{"formula": "Mg₄NbRh₅", "sg": "P4/mmm", "xc": "r2SCAN", "elastic constant C11 [GPa]": 194, "elastic constant C12 [GPa]": 101, "elastic constant C13 [GPa]": 99.9, "elastic constant C33 [GPa]": 205, "elastic constant C44 [GPa]": 71.2, "elastic constant C66 [GPa]": 85.6}
{"formula": "calcium pyrovanadate", "sg": "P1̄", "xc": "r2SCAN", "elastic constant C44 [GPa]": 26.7, "elastic constant C55 [GPa]": 52.5, "elastic constant C66 [GPa]": 35.5, "elastic constant C14 [GPa]": 1.5, "elastic constant C15 [GPa]": -20.2, "elastic constant C16 [GPa]": -26.6}
{"formula": "Ag₃VSe₂S₂", "sg": "Cmm2", "xc": "r2SCAN+rVV10 and r2SCAN", "elastic constant C44 [GPa]": 5.0, "elastic constant C55 [GPa]": 4.1, "elastic constant C66 [GPa]": 17.5}
{"formula": "Sr₆MnN₅", "sg": "P6₃/mcm", "xc": "r2SCAN", "elastic constant C11 [GPa]": 117, "elastic constant C12 [GPa]": 50.5, "elastic constant C13 [GPa]": 36.1, "elastic constant C33 [GPa]": 131, "elastic constant C44 [GPa]": 26.5}
{"formula": "C₁₂H₁₂Br₂CdN₂", "sg": "C2/c", "xc": "r2SCAN+rVV10", "elastic constant C11 [GPa]": 24.3, "elastic constant C12 [GPa]": 11.9, "elastic constant C13 [GPa]": 16.8, "elastic constant C22 [GPa]": 30.5, "elastic constant C23 [GPa]": 8.8, "elastic constant C33 [GPa]": 25.6}
{"formula": "CaIrGa₆", "sg": "P4/mmm", "xc": "r2SCAN", "elastic constant C11 [GPa]": 129, "elastic constant C12 [GPa]": 43.4, "elastic constant C13 [GPa]": 69.8, "elastic constant C33 [GPa]": 126, "elastic constant C44 [GPa]": 32.9, "elastic constant C66 [GPa]": 30.0}
{"formula": "AgCoIrF6", "sg": "P-31c", "xc": "r2SCAN+U", "elastic constant C11 [GPa]": 99.7, "elastic constant C12 [GPa]": 64.3, "elastic constant C13 [GPa]": 46.9, "elastic constant C33 [GPa]": 46.3, "elastic constant C44 [GPa]": 16.4, "elastic constant C15 [GPa]": 3.7}
{"formula": "ScAl₂B₂₈", "sg": "P1", "xc": "r2SCAN", "elastic constant C24 [GPa]": -40.4, "elastic constant C25 [GPa]": -11.1, "elastic constant C26 [GPa]": 18.6, "elastic constant C34 [GPa]": -21.3, "elastic constant C35 [GPa]": 24.5, "elastic constant C36 [GPa]": 2.6}
{"formula": "gadolinium dioxycarbonate", "sg": "Cmcm", "xc": "r2SCAN", "elastic constant C44 [GPa]": 89.2, "elastic constant C55 [GPa]": 52.0, "elastic constant C66 [GPa]": 34.3}
{"formula": "Pd5Pt", "sg": "C2/m", "xc": "r2SCAN", "elastic constant C44 [GPa]": 56.0, "elastic constant C55 [GPa]": 53.1, "elastic constant C66 [GPa]": 67.8, "elastic constant C15 [GPa]": 21.7, "elastic constant C25 [GPa]": -20.2, "elastic constant C35 [GPa]": -2.0}
{"formula": "Y2CuO4", "sg": "Cmce", "xc": "r2SCAN", "remark": "elastically unstable", "elastic constant C11 [GPa]": 245, "elastic constant C12 [GPa]": 54.3, "elastic constant C13 [GPa]": 55.3, "elastic constant C22 [GPa]": 354, "elastic constant C23 [GPa]": 78.0, "elastic constant C33 [GPa]": 358}
{"formula": "C₁₄H₁₆CuN₈O₁₀", "sg": "P1̄", "xc": "r2SCAN+rVV10", "elastic constant C44 [GPa]": 11.8, "elastic constant C55 [GPa]": 22.3, "elastic constant C66 [GPa]": 12.0, "elastic constant C14 [GPa]": 1.2, "elastic constant C15 [GPa]": 3.8, "elastic constant C16 [GPa]": -10.9}